HSE06 run on CsBaCdGaTe4 (C2/c) finished: unit cell volume (64 atoms) = 2509 Å³
r²SCAN run on LaPd₆In₈Pb₂ (I4/mmm) finished: volume of the unit cell (Z = 2) = 726.6 Å³
r2SCAN+U run on Sr₂CrO₅ (C2/m) finished: volume of the conventional unit cell (Z = 4) = 516.2 Å³
r²SCAN run on CaAl2SiO6 (P21/c) finished: unit cell volume = 421.6 Å³, number of formula units Z = 4
rev-vdW-DF2 run on P2O (Cmce) finished: cell volume (Z = 4) = 211.2 Å³
MACE-MPA-0 (machine-learned potential) run on T′-Pr2CuO4 (I4/mmm) finished: unit cell volume (14 atoms) = 199.5 Å³
HSE06 run on ordered ZrS₁.₇₅Te₀.₂₅ (R3m) finished: unit-cell volume (hexagonal axes, 36 atoms) = 891.6 Å³, volume per atom = 24.77 Å³
PET-OMat-S (machine-learned potential) run on Nb₃Al₈ (C2/m) finished: cell volume V (22 atoms) = 357.2 Å³
MACE-MPA-0 (machine-learned potential) run on Pb₃HfSnO₇ (I4mm) finished: volume of the conventional unit cell (Z = 2) = 368.1 Å³
r²SCAN run on Y3RuCu2 (P4/mmm) finished: conventional cell volume = 122.5 Å³, number of formula units Z = 1
optB88-vdW run on Ti2Mo2Ge3Si5 (Amm2) finished: unit cell volume = 359.5 Å³, number of formula units Z = 2, volume per atom = 14.98 Å³
r²SCAN run on HgZn₁₀Pb (I4₁/amd) finished: unit cell volume (48 atoms) = 790.6 Å³
PBE run on TaMo₂N₃ (R32) finished: unit-cell volume (hexagonal axes, 18 atoms) = 188.8 Å³
optB88-vdW run on Sn3SeTe2 (Immm) finished: conventional cell volume (Z = 2) = 386.3 Å³
r²SCAN run on YTh₃Ni₈ (Fmmm) finished: cell volume V (48 atoms) = 856.3 Å³, volume per atom = 17.84 Å³
r²SCAN run on auricupride (AuCu₃) finished: unit cell volume = 52.09 Å³, number of formula units Z = 1, volume per atom = 13.02 Å³
r²SCAN run on Fe8Co2Ge (C2/m) finished: unit-cell volume (22 atoms) = 258.7 Å³, volume per atom = 11.76 Å³
r²SCAN run on Ba₂MgAlN₃ (C2/c) finished: cell volume = 1079 Å³, number of formula units Z = 8
MS1 run on Ga2Al4AsBi5 (P3m1) finished: volume of the unit cell = 367.9 Å³, number of atoms in the cell = 12, volume per atom = 30.66 Å³
PBEsol+D3(BJ) run on In2AlAsSb2 (P3m1) finished: volume of the conventional unit cell = 176.3 Å³, number of formula units Z = 1, volume per atom = 29.38 Å³
vdW-DF2 run on pentacopper silicide (C2/m) finished: cell volume V = 159.2 Å³, number of formula units Z = 2, volume per atom = 13.27 Å³
PET-OMAD-S+D3(BJ) (machine-learned potential) run on HfGeSi4O12 (C2) finished: cell volume (36 atoms) = 482.2 Å³
PET-OMAD-S (machine-learned potential) run on GaAlN₂ (R3m) finished: conventional cell volume (hexagonal axes) = 262.5 Å³, number of formula units Z = 6
PBEsol run on gamma-magnesium hydride (Pbcn) finished: unit cell volume (Z = 4) = 117.7 Å³
PBEsol run on CaBe₂N₂ (I4/mcm) finished: volume of the conventional unit cell = 206.1 Å³, number of formula units Z = 4
r²SCAN run on Pr₂Ta₂O₇Cl₂ (C2/m) finished: volume of the conventional unit cell = 387.7 Å³, number of formula units Z = 2, volume per atom = 14.91 Å³
PBEsol run on Zn₃S₂Te (R3) finished: unit-cell volume (hexagonal axes) = 786.6 Å³, number of formula units Z = 6, volume per atom = 21.85 Å³
PBEsol run on ordered InP₀.₆Sb₀.₄ (R3m) finished: cell volume V (hexagonal axes, 30 atoms) = 867.7 Å³
r²SCAN run on CuAuZn₂ (I-4m2) finished: conventional cell volume (Z = 2) = 112.7 Å³, volume per atom = 14.09 Å³
PBE+U run on IrMn3F12 (Im-3m) finished: unit cell volume = 512.0 Å³, number of atoms in the cell = 32
r2SCAN+D4 run on Ta2VO3(AsO4)3 (P2/c) finished: volume of the unit cell (Z = 2) = 498.1 Å³
r²SCAN run on Sr₂Bi (I4/mmm) finished: cell volume V (Z = 4) = 474.0 Å³